Calculated properties

Crystal, Space group, Method, Result
Sc2Se3, Fddd, r2SCAN meta-GGA, cell volume V 1941 Å³; number of formula units Z 16
chalcopyrite GaAlAs2, -, DFT (PBEsol), cell volume V 364.2 Å³; number of formula units Z 4; volume per atom 22.76 Å³
PbAcClF4, "R3m, No. 160", r²SCAN+rVV10, cell volume V (hexagonal axes) 374.2 Å³; number of formula units Z 3; volume per atom 17.82 Å³
Cs3TlSe3, "C2/m, No. 12", r²SCAN+rVV10, cell volume V (28 atoms) 1160 Å³; volume per atom 41.44 Å³